Computed values

| Compound | Space group | Case | Theory | Remark | Result |
|---|---|---|---|---|---|
| BiTlNa2I6 | R3, no. 146 | - | r2SCAN+rVV10 | - | calculated least direct gap with spin-orbit coupling 1.37 eV |
| CuYO3 | Pbcm, no. 57 | conduction electrons | r2SCAN + SOC | The undoped crystal's own electrons and holes change the coefficient by 10 μV/K or more up to 10¹⁸ per cm³ at 900 K, and the second set's often at heavier doping and lower temperature too. Those values hang on the gap, and on giving electrons and holes the same relaxation time. r2SCAN usually makes a gap too narrow | Seebeck coefficient at 300 K (doping 1e+18 per cm³) -757 μV/K; Seebeck coefficient at 300 K (doping 1e+19 per cm³) -558 μV/K; Seebeck coefficient at 300 K (doping 1e+20 per cm³) -361 μV/K; Seebeck coefficient at 300 K (doping 1e+21 per cm³) -174 μV/K |
| SnIn3Au2Pd | P-1, no. 2 | - | PBEsol | - | mean distance from In to its 5 nearest neighbours 2.787 Å |
| Te | Pm-3m, no. 221 | (001) slab, 9.7 Å film | mBEEF | doubtful | density of states within about 0.2 eV of the Fermi level 0.679 states/eV per atom |
| dittmarite-type NH4NiPO4·H2O | - | - | r2SCAN+U+rVV10 | - | Curie Weiss temperature -19 K |
| BaS2 | C2/c, no. 15 | (010) slab, 7.0 Å film | PET-OMAD-S (machine-learned potential) | - | surface energy 0.65 J/m² |
| Y3Rh2PtZn3 | P-62m | - | r2SCAN | - | resistivity times mean free path along worst axis 18.7 ×10⁻¹⁶ Ω m² |
| Pt12MnHf3 | P4/mmm, no. 123 | - | r2SCAN | - | states at the Fermi level 0.43 per eV per atom |
| Pt4Cd3Al | I4/mmm | - | r2SCAN | - | density of states within about 0.2 eV of the Fermi level 0.211 states/eV per atom; shear modulus (Hill average) 59.69 GPa; Young's modulus (Hill average) 160.2 GPa; elastic constant C11 224.4 GPa; elastic constant C12 140.9 GPa; elastic constant C13 138.3 GPa |
| TaN3H9F5 | P21/c, no. 14 | - | r2SCAN+rVV10 | - | field gradient Vzz (Ta) -16.4 ×10²¹ V/m²; field gradient's asymmetry (Ta) 0.41; quadrupole coupling size (Ta) 1254 MHz; highest NQR line (Ta) 264 MHz |
| double perovskite MoZnBa2O6 | - | temperature: 900, bands: hse06, carriers: electrons, doping: 19 | r2SCAN's bands fitted to HSE06's (with spin-orbit coupling) | - | band gap of the bands used, in HSE06 with spin-orbit coupling 3.61 eV |
| W3InO9 | Cm, no. 8 | no spin | r2SCAN | - | formation energy -2.17 eV per atom |
| C16H14N4O5 | P-1, no. 2 | - | r2SCAN+rVV10 | - | mean Bader charge (C) 0.33 e; mean Bader charge (H) 0.31 e; mean Bader charge (O) -1.25 e; mean Bader charge (N) -0.82 e |
| Ga2Ag6Ba | P4/mmm, no. 123 | - | r2SCAN | - | states at the Fermi level 0.38 per eV per atom |
| V2CaCs3O8 | C2/m, no. 12 | - | HSE06 | - | calculated gap of one spin 5.62 eV |
| Cs3ErY2Te6 | C2/m | - | r2SCAN+rVV10 shifted to the HSE06 gap | 4f levels left out | calculated onset above band gap 0.93 eV; onset of direct absorption at 10 per μm 2.95 eV; direct absorption at 589 nm 0.00 per μm; efficiency of an ideal solar cell 0.5 μm thick by direct absorption 4.1 % |
| NbCoP | Pnma | - | r2SCAN | - | log moment slope with log volume 2.14; hydrostatic bulk modulus 246 GPa |
| SnCs3Ge2Cl9 | P-3m1, no. 164 | - | r2SCAN+rVV10 shifted to the HSE06 gap | - | calculated onset above band gap 0.03 eV; onset of direct absorption at 10 per μm 2.28 eV; direct absorption at 589 nm 8.2 per μm; efficiency of an ideal solar cell 0.5 μm thick by direct absorption 31.8 % |
| PtNb8S20 | C2/m | - | r2SCAN+rVV10 | - | shear modulus 22.9 GPa; Young's modulus 58.1 GPa; Poisson ratio 0.27; density 4.56 g/cm³; hydrostatic bulk modulus 34.5 GPa; universal anisotropy index 3.9 |
| Au9Pd4Sc11 | Cmmm, no. 65 | - | r2SCAN | - | states at the Fermi level per eV per atom of its element (Sc 3d) 0.84; states at the Fermi level per eV per atom of its element (Pd 4d) 0.095; states at the Fermi level per eV per atom of its element (Au 5d) 0.089 |
| ordered Zr0.5Ti0.5CoIrZn | P-4m2, no. 115 | Ir-193 Moessbauer spectrometry | r2SCAN | - | isomer shift against Ir metal (Ir) 0.92 mm/s |
| YAsO3 | R3m, no. 160 | - | r2SCAN | - | electron density of states mass 1.9 m_e; effective density of conduction states at 300 K 6.6e+19 per cm³; distance to the next conduction band 1.41 eV; hole mass 5.3 m_e; hole density of states mass 16 m_e; effective density of valence states at 300 K 1.6e+21 per cm³ |
| PtCaP | P213, no. 198 | neutral P vacancy (VP), 24-atom cell | r2SCAN | doubtful: the average over energy may be far from the value at the Fermi level itself, and can even change the other way | density of states within about 0.4 eV of the Fermi level 0.423 states/eV per atom |
| SiAsS | P-1 | at 300 K | r2SCAN+rVV10 | - | cubic forces at classical thermal displacements percent of harmonic 15; four phonon percent of heat carrying phonons scattering 11; tunnelling percent of conductivity 1 |
| MgPt4Cu3 | Pmma | - | r2SCAN | - | field gradient Vzz (Mg) -0.33 ×10²¹ V/m²; field gradient's asymmetry (Mg) 0.33; quadrupole coupling size (Mg) 1.60 MHz; highest NQR line (Mg) 0.471 MHz |
| FeRbCsCl4 | P-1, no. 2 | - | r2SCAN+U+rVV10 | - | nearest neighbours (Fe–Cl) 2.29 Å; nearest neighbours (Rb–Cl) 3.25 Å; nearest neighbours (Cs–Cl) 3.45 Å |
| WO(PO4) | Fddd | - | r2SCAN+U | - | energy above hull 77 meV/atom; density 5.56 g/cm³ |
| Mg3TeSe2 | Cc, no. 9 | Te antisite on the Se site (TeSe), site 4a at 0.39 0.25 0.63, in the growth that favours it most | r2SCAN+rVV10 with HSE06 band edges | - | formation energy with Fermi level at valence band top (charge 0) -0.04 eV |
| Cs8HI4Br3 | R-3m, no. 166 | - | r2SCAN+rVV10 | - | energy above hull 55 meV/atom; cohesive energy 2.83 eV/atom; density 3.76 g/cm³; formation energy with spin-orbit coupling -1.649 eV/atom |
| Y4GaN3 | P63/mmc | - | r2SCAN | - | volume 17.2 Å³ per atom |
| Ru2Ge3 | Pbcn, no. 60 | C-on-Ge substitution (CGe), site 8d at 0.07 0.22 0.96, in the growth that favours it most | r2SCAN with HSE06 band edges | - | formation energy with Fermi level in mid gap 2.94 eV |
| Ti4Fe2Ga5 | P2/m | - | r2SCAN | - | elastic constant (C11) 213 GPa; elastic constant (C12) 67.6 GPa; elastic constant (C13) 85.9 GPa; elastic constant (C22) 176 GPa; elastic constant (C23) 72.9 GPa; elastic constant (C33) 221 GPa |